1. Ta2TiC3 [Immm, #71]: PBEsol unit cell volume 127.7 Å³, number of atoms in the cell 12
2. HfZr2Al [I4/mmm, #139]: PET-MAD-S 1.6 (machine-learned potential) unit cell volume (Z = 2) 168.0 Å³
3. MnReB8 [P2/m, #10]: PBEsol unit cell volume (Z = 1) 76.77 Å³
4. wurtzite-derived Zn2PN3: PET-OMat-S (machine-learned potential) unit cell volume (24 atoms) 258.4 Å³
5. Rb2SnAs2 [Ibam, #72]: r2SCAN unit cell volume 737.4 Å³, number of atoms in the cell 20, volume per atom 36.87 Å³
6. Cu8Ga [I4/mmm, #139]: r²SCAN+rVV10 unit cell volume (18 atoms) 209.0 Å³
7. SnSi3O8 [C2/m, #12]: rigid-ion Morse (force field) unit cell volume (24 atoms) 220.1 Å³
8. AlIr2Cu21 [P2/m]: r2SCAN unit cell volume 284.0 Å³, number of formula units Z 1
9. BeHg2S2Se [P3m1, #156]: PBEsol unit cell volume (6 atoms) 135.0 Å³, volume per atom 22.50 Å³
10. CaHF [P4/nmm, #129]: GAM unit cell volume 83.60 Å³, number of atoms in the cell 6
11. GeSi9 [Imm2, #44]: PBEsol unit cell volume 406.0 Å³, number of formula units Z 2
12. Au3Ag2Zn2 [C2/m, #12]: MACE-MPA-0 (machine-learned potential) unit cell volume 239.7 Å³, number of formula units Z 2
13. CsHfF3 [Pm-3m, #221]: PET-OMat-S (machine-learned potential) unit cell volume (Z = 1) 91.09 Å³
14. CaZnSiTe4 [I-4, #82]: SevenNet-0 (machine-learned potential) unit cell volume (14 atoms) 478.7 Å³
15. BaSrHfS4 [P21/m, #11]: PBEsol unit cell volume (14 atoms) 389.3 Å³
16. In2Sb5 [R-3m, #166]: PBEsol unit cell volume (hexagonal axes) 550.9 Å³, number of atoms in the cell 21
17. Ba3Al2S6 [C2/c, #15]: r²SCAN+rVV10 unit cell volume 1175 Å³, number of formula units Z 4, volume per atom 26.70 Å³
18. Mg4HgSTe4 [R3m]: LDA unit cell volume (hexagonal axes, 30 atoms) 929.7 Å³
19. ScVO3 [Ibca, #73]: r2SCAN unit cell volume 886.4 Å³, number of formula units Z 16, volume per atom 11.08 Å³
20. TiPdGe [P-62m, #189]: PBE unit cell volume (9 atoms) 142.7 Å³, volume per atom 15.85 Å³
21. WReSb [F-43m, #216]: r2SCAN unit cell volume (Z = 4) 233.2 Å³
22. ZrCo3Ge3 [Fmmm, #69]: r2SCAN unit cell volume 1522 Å³, number of atoms in the cell 112
23. tetragonal perovskite SnTiO3 [P4mm]: HSE06 unit cell volume 66.96 Å³, number of atoms in the cell 5
24. MgNiGeO4 [Imma, #74]: r²SCAN+U unit cell volume 288.7 Å³, number of formula units Z 4, volume per atom 10.31 Å³
25. AgZn2GaO4 [Fmm2, #42]: HSE06 unit cell volume (Z = 4) 408.7 Å³, volume per atom 12.77 Å³
26. Sn3PbGe4Si4 [Cm, #8]: PET-OMat-S (machine-learned potential) unit cell volume (Z = 2) 643.1 Å³
27. KBiHf2O6 [Amm2, #38]: PBE unit cell volume 284.1 Å³, number of atoms in the cell 20
28. In3Al2GaAs3Sb3 [P31m, #157]: PBEsol unit cell volume (Z = 1) 342.1 Å³
29. CaZnGa3 [I-4m2, #119]: PET-MAD-S 1.6 (machine-learned potential) unit cell volume 191.4 Å³, number of atoms in the cell 10
30. Y3Cu2 [Cmmm, #65]: HSE06 unit cell volume (10 atoms) 246.2 Å³, volume per atom 24.62 Å³
31. BaMg3GeBiI [P-3m1, #164]: r²SCAN+rVV10 unit cell volume (Z = 2) 441.6 Å³, volume per atom 31.54 Å³
32. CaMoFe [Cmcm, #63]: r2SCAN unit cell volume (72 atoms) 1687 Å³